Computed values

According to r2SCAN+rVV10, TlCu$_{2}$AlTe$_{4}$ (I-42m) has an energy above the convex hull of 44 meV/atom, a crystal binding energy relative to isolated atoms of 3.31 eV/atom, a DOS(E$_{F}$) of 0.04 per eV per atom, a bare Sommerfeld coefficient of 0.72 mJ/(mol K²), a theoretical density of 6.25 g/cm³ and a SOC-corrected formation energy of -0.258 eV/atom.